compound  symmetry  case  theory  remark  work function [eV]
LaFe3Pt2  P6/mmm  (30-31) face  r²SCAN  -  3.58
BSi2P  I-42d  (110) face, 12.3 Å thick layer  r²SCAN  -  4.87
ScTi5N6  C2/m  (131) face  r2SCAN+rVV10  -  2.61
ScTiN2  R-3m  (10-14) face  r²SCAN  -  2.44
NbNi  P4/mmm  (110) face, 13.4 Å thick layer  GGA-PBEsol  -  4.19
BaNiCo3O8  R-3m  (0001) surface, ending in half a plane of Ba over 4 O  r²SCAN  -  2.13
Zr2Ir  I4/mcm  (110) face, top layer Zr, then 2 Ir  r²SCAN  -  3.41
TmCoGa5  P4/mmm  (112) face, top layer 2 Ga, then TmCoGa  r²SCAN  -  4.40
YbCuGa3  C2/m  (010) face, top layer YbCuGa3, then YbCuGa3  r²SCAN  -  4.10
Th2NiB10  Pbam  (100) face, top layer half a plane of ThB2, then B  r²SCAN  -  4.37
YCu2Ge2  I4/mmm  (101) face, top layer Cu, then Ge  r²SCAN  -  4.81
La3Ni2In3  C2/m  (20-1) surface, ending in In over La  r²SCAN  -  3.15
ordered W0.5Mo0.5  Cmmm  (110) face, top layer Mo, then W  r²SCAN  -  4.07
FeCo2B  Pnma  (121) face  r²SCAN  -  4.77
ScMn4Al8  I4/mmm  (110) surface, ending in 2 Mn over 2 Al  r²SCAN  -  4.33
La3Y2Mg3  Immm  (013) face, top layer Y, then Mg  r²SCAN  -  3.20
Sr2Cu  I4/mcm  (101) face, 10.3 Å thick layer  r2SCAN+D4+SOC  doubtful: the cells may differ in a second way, such as a distortion that only some of them made, so their differences needn't come from the stated change  2.53
Nb3Si  I-4  (101) face, top layer Nb, then Nb and Nb  r²SCAN  -  3.88
LaIr2SnP  P4/nmm  (101) face, top layer La, then IrP  r²SCAN  -  3.02
CuGeSiP3  Cm  (20-1) face, top layer Ge, then P  r²SCAN  -  5.11
Sc6CoAl2  P-62m  (11-20) face, top layer 2 Sc, then CoAl2  r²SCAN  -  3.30
Hf5Pd3  P4/mmm  (110) face  r²SCAN  -  3.87
TiV2WN2  Imm2  (010) surface, 8.4 Å film  HSE  -  3.75
Sc5Bi4Se  -  slab cut parallel to the (001) plane, around 15 Å in thickness, indices relative to the ordered structure's axes, outermost Bi exchanged for As  optPBE-vdW  -  3.81